According to DFT (LDA), In4N2AsSb (Pmm2) has a unit cell volume (8 atoms) of 175.3 Å³.